Crystal & Symmetry & Functional & Remark & Result \\
\hline
Rb2Ga2P2S9 & Pmn21 & r2SCAN and r2SCAN+rVV10 & signs depend on the cell's orientation & lattice contribution to the linear electro-optic coefficient r$_{51}$ 0.57 pm/V; lattice contribution to the linear electro-optic coefficient r$_{33}$ 0.31 pm/V; lattice contribution to the linear electro-optic coefficient r$_{13}$ 0.18 pm/V; lattice contribution to the linear electro-optic coefficient r$_{42}$ -0.18 pm/V; lattice contribution to the linear electro-optic coefficient r$_{23}$ 0.67 pm/V \\
Ba3Ti2O7 & Fmm2 & r2SCAN meta-GGA & signs depend on the cell's orientation & lattice contribution to the linear electro-optic coefficient r$_{33}$ -20.8 pm/V; lattice contribution to the linear electro-optic coefficient r$_{51}$ -14.5 pm/V; lattice contribution to the linear electro-optic coefficient r$_{13}$ -10.3 pm/V; lattice contribution to the linear electro-optic coefficient r$_{23}$ -6.69 pm/V; lattice contribution to the linear electro-optic coefficient r$_{42}$ -4.46 pm/V \\
La3YSc4O12 & Pm & r2SCAN meta-GGA & signs depend on the cell's orientation & lattice contribution to the linear electro-optic coefficient r$_{62}$ 0.50 pm/V; lattice contribution to the linear electro-optic coefficient r$_{33}$ 0.47 pm/V; lattice contribution to the linear electro-optic coefficient r$_{11}$ -0.30 pm/V; lattice contribution to the linear electro-optic coefficient r$_{23}$ -0.39 pm/V; lattice contribution to the linear electro-optic coefficient r$_{42}$ 0.34 pm/V; lattice contribution to the linear electro-optic coefficient r$_{13}$ -0.19 pm/V \\
laffittite (AgHgAsS$_{3}$) & - & r2SCAN meta-GGA & signs depend on the cell's orientation & lattice contribution to the linear electro-optic coefficient r$_{13}$ -13.1 pm/V; lattice contribution to the linear electro-optic coefficient r$_{11}$ -5.52 pm/V; lattice contribution to the linear electro-optic coefficient r$_{51}$ -5.53 pm/V; lattice contribution to the linear electro-optic coefficient r$_{21}$ 2.81 pm/V; lattice contribution to the linear electro-optic coefficient r$_{53}$ -4.37 pm/V; lattice contribution to the linear electro-optic coefficient r$_{62}$ 2.03 pm/V \\
C$_{6}$H$_{4}$MoN$_{6}$O$_{8}$Zn$_{2}$ & I$\bar{4}$2m & r2SCAN and r2SCAN+rVV10 & signs depend on the cell's orientation & lattice contribution to the linear electro-optic coefficient r$_{63}$ 0.35 pm/V; lattice contribution to the linear electro-optic coefficient r$_{41}$ 0.03 pm/V \\